Calculated properties

[HSE06 hybrid DFT] MgZnGeO4 (space group Imma): unit cell volume (28 atoms) = 285.7 Å³
[PET-OMat-S (machine-learned potential)] MnFeP (space group P4/nmm, #129): volume of the unit cell (Z = 2) = 68.79 Å³
[DFT (PBEsol)] TiNb2Mo3 (space group Amm2, #38): unit cell volume (Z = 2) = 192.6 Å³, volume per atom = 16.05 Å³
[r2SCAN+rVV10] LiIrAl2 (space group Fm-3m, #225): unit cell volume (Z = 4) = 215.0 Å³
[DFT (PBEsol)] MgCd3O4 (space group P3m1, #156): cell volume = 243.5 Å³, number of formula units Z = 2
[r2SCAN+U] W2MoO6 (space group P42/mnm, #136): cell volume (18 atoms) = 211.0 Å³
[DFT (PBE)] fcc copper: unit cell volume (4 atoms) = 48.35 Å³, volume per atom = 12.09 Å³
[r2SCAN+rVV10] K2HgHCl5 (space group Cmc21, #36): volume of the unit cell = 898.6 Å³, number of atoms in the cell = 36, volume per atom = 24.96 Å³
[r2SCAN meta-GGA] YMn3B2 (space group P6/mmm): unit-cell volume (6 atoms) = 73.74 Å³
[r2SCAN meta-GGA] Ba2YNbO6 (BYNO) (space group Fm-3m, #225): unit-cell volume (Z = 4) = 605.6 Å³
[PET-OMat-S (machine-learned potential)] Ru2Al3Ga (space group C2): conventional cell volume = 169.7 Å³, number of atoms in the cell = 12
[DFT (PBE)] ScInN2 (space group P4/mmm, #123): unit cell volume = 49.36 Å³, number of atoms in the cell = 4, volume per atom = 12.34 Å³
[rigid-ion Morse (force field)] titania-II: volume of the conventional unit cell (12 atoms) = 124.9 Å³, volume per atom = 10.41 Å³
[r2SCAN+rVV10] LiAlSbI7 (space group P21, #4): conventional cell volume = 780.0 Å³, number of atoms in the cell = 20
[SevenNet-0 (machine-learned potential)] CrNiAs (space group P-62m, #189): unit cell volume = 121.4 Å³, number of formula units Z = 3
[r2SCAN meta-GGA] HfNb11 (space group Cmmm, #65): cell volume V (Z = 2) = 440.5 Å³, volume per atom = 18.35 Å³
[PET-MAD-S 1.6 (machine-learned potential)] Ti4PbC2Se (space group P-6m2): cell volume = 116.6 Å³, number of atoms in the cell = 8
[r2SCAN meta-GGA] SnSi3C2Ge2 (space group Pm): unit cell volume = 132.8 Å³, number of formula units Z = 1, volume per atom = 16.60 Å³
[DFT-LDA] ZnCd2S2Se (space group Imm2, #44): unit cell volume (12 atoms) = 280.9 Å³, volume per atom = 23.41 Å³
[MACE-MPA-0 (machine-learned potential)] Fe5Pt4Ni4 (space group I4/m, #87): conventional cell volume = 338.6 Å³, number of atoms in the cell = 26
[r2SCAN meta-GGA] BaSrZnGe (space group F-43m, #216): volume of the unit cell = 494.1 Å³, number of atoms in the cell = 16
[rev-vdW-DF2] AlTiGeN (space group P-6m2, #187): volume of the unit cell (8 atoms) = 131.6 Å³, volume per atom = 16.45 Å³
[r2SCAN+rVV10] SbS2 (space group P21, #4): conventional cell volume = 577.2 Å³, number of atoms in the cell = 24, volume per atom = 24.05 Å³
[HSE06 hybrid DFT] ScTiAuGa (space group P4mm, #99): conventional cell volume = 70.04 Å³, number of formula units Z = 1, volume per atom = 17.51 Å³